We ran DFT (PBEsol) on C4SiTi2W (#156) and found that its volume of the conventional unit cell (8 atoms) is 97.52 Å³.
We ran PBE+U on Li3O6Ti2V (#12) and found that its volume of the conventional unit cell is 224.9 Å³, its number of formula units Z is 2 and its volume per atom is 9.370 Å³.